{"formula": "amorphous Tb2O3 on Ge(001)", "xc": "r2SCAN with dielectric-dependent hybrid r2SCAN band edges", "remark": "a learned potential made the glass; this method failed its lab check; 4f levels left out", "hole barrier [eV]": 2.56, "photoemission threshold [eV]": 3.02}
{"formula": "In3AgP2Te2", "sg": "P-4m2", "case": "missing P atom (VP), Δμ at the growth limit of lowest defect ΔH_f", "xc": "r2SCAN+rVV10 with HSE06 band edges", "formation energy with Fermi level at valence band top (charge +1) [eV]": 1.93, "formation energy with Fermi level at valence band top (charge 0) [eV]": 2.64}
{"formula": "Y7LaO12", "sg": "C2/c", "case": "Mg substituting for La (MgLa)", "xc": "DD-RSH-CAM", "transition level above valence band (+1/0) [eV]": 1.94, "transition level below conduction band (+1/0) [eV]": 4.99, "transition level above valence band (0/-1) [eV]": 2.04, "transition level below conduction band (0/-1) [eV]": 4.88}
{"formula": "CuLuEuS3", "sg": "Cmcm", "xc": "r2SCAN+U", "mean field temperature [K]": 14, "Curie Weiss temperature [K]": 14, "magnon bandwidth [meV]": 1.8, "exchange stiffness [pJ/m]": 0.06}
{"formula": "PtCo2(001) slab", "sg": "C2/m", "case": "a half layer of Co termination above Pt", "xc": "r2SCAN meta-GGA", "surface energy [J/m²]": 2.18}
{"formula": "ordered Ga0.5Al0.5O", "sg": "R-3m", "xc": "r2SCAN meta-GGA", "electrons per atom (filled shells, O 2p)": 5.1, "band centre from the Fermi level (filled shells, O 2p) [eV]": -5.61}
{"formula": "K2CeCl8", "sg": "C2/m", "xc": "r2SCAN+rVV10", "energy above hull [meV/atom]": 39, "cohesive energy [eV/atom]": 3.43, "density [g/cm³]": 2.30}
{"formula": "PdWV2", "sg": "Cmmm", "xc": "r2SCAN + SOC", "orbital moments (spins along a, V) [μB]": -0.034, "orbital moments (spins along a, Pd) [μB]": 0.010, "orbital moments (spins along c, V) [μB]": -0.029, "orbital moments (spins along c, Pd) [μB]": 0.004}
{"formula": "GaZnPS", "sg": "R3m", "xc": "r2SCAN meta-GGA", "refractive indices for light polarised (across c)": 2.711, "refractive indices for light polarised (along c)": 2.653}
{"formula": "Fr2GeF6", "sg": "P-3m1", "xc": "r2SCAN meta-GGA", "energy above hull [meV/atom]": 10, "density [g/cm³]": 6.06, "formation energy with spin-orbit coupling [eV/atom]": -2.967}
{"formula": "hafnon (hafnium orthosilicate)", "case": "Si antisite on the Hf site neighboring N substituting for O (SiHf–NO)", "xc": "r2SCAN meta-GGA", "transition level above valence band (+3/+1) [eV]": 1.06, "transition level above valence band (+1/0) [eV]": 1.36, "transition level above valence band (0/-1) [eV]": 1.74, "transition level above valence band (-1/-2) [eV]": 4.62, "transition level above valence band (-2/-3) [eV]": 5.54}
{"formula": "ordered AgI0.75Br0.25", "sg": "I-42m", "xc": "r2SCAN+rVV10", "hole mass (in the ab plane) [m_e]": 0.92, "hole mass (along c) [m_e]": 0.93}